Simulation summary

When TaNb6N7 (P-6m2) is calculated with PBE, the conventional cell volume is 153.0 Å³ and the number of formula units Z is 1.

We ran r2SCAN on AlGaN2 (Cmmm) and found that its cell volume is 181.7 Å³ and its number of formula units Z is 4.

When Sr$_{2}$Ag$_{2}$PtO$_{2}$Se$_{2}$ (I4/mmm, #139) is calculated with MACE-MPA-0 (machine-learned potential) (remark: doubtful: it relaxed to a cell whose proportions differ from the given one's by over 8%), the unit cell volume (Z = 2) is 342.7 Å³.

We ran PBEsol on Nb$_{2}$CN (Pmma, #51) and found that its unit cell volume (Z = 2) is 85.47 Å³ and its volume per atom is 10.68 Å³.

We ran PBE on Ti$_{4}$Nb$_{3}$Ga (R$\bar{3}$m, #166) and found that its unit cell volume (hexagonal axes, Z = 3) is 410.2 Å³ and its volume per atom is 17.09 Å³.

When Ag2S2O7 (P-1) is calculated with r2SCAN, the unit cell volume is 294.1 Å³, the number of atoms in the cell is 22 and the volume per atom is 13.37 Å³.

We ran PBEsol on AuInSn (C2/m, #12) and found that its unit-cell volume (12 atoms) is 289.5 Å³ and its volume per atom is 24.13 Å³.

When Bi$_{2}$O$_{3}$ (Pnma, #62) is calculated with r2SCAN+rVV10, the unit-cell volume is 347.6 Å³ and the number of atoms in the cell is 20.

We ran r2SCAN on pyrite-type MgTe2 (Pa-3) and found that its unit cell volume is 354.6 Å³ and its number of atoms in the cell is 12.

When Sc$_{4}$Ni$_{3}$PtSe$_{14}$ (R$\bar{3}$m, #166) is calculated with PBEsol, the volume of the unit cell (hexagonal axes, 66 atoms) is 1339 Å³.

We ran r2SCAN+rVV10 on Cs$_{2}$Re$_{2}$Se$_{5}$ (R$\bar{3}$c, #167) and found that its unit cell volume (hexagonal axes, Z = 18) is 5231 Å³ and its volume per atom is 32.29 Å³.

We ran PBEsol on Zr$_{3}$NbZn$_{2}$ (P4/mmm, #123) and found that its unit cell volume (Z = 1) is 111.0 Å³.

When ZnHfO$_{3}$ (R$\bar{3}$, #148) is calculated with WC, the unit cell volume (hexagonal axes) is 342.3 Å³ and the number of formula units Z is 6.

We ran PBEsol on ordered CuS$_{0.5}$Te$_{0.5}$ (R3m, #160) and found that its unit cell volume (hexagonal axes) is 241.5 Å³ and its number of atoms in the cell is 12.

When CuInSn2SiN4 (P21/c) is calculated with r2SCAN+rVV10, the unit cell volume is 537.8 Å³ and the number of atoms in the cell is 36.

We ran r2SCAN on LaAg$_{2}$AlS$_{4}$ (I222, #23) and found that its conventional cell volume is 346.1 Å³ and its number of atoms in the cell is 16.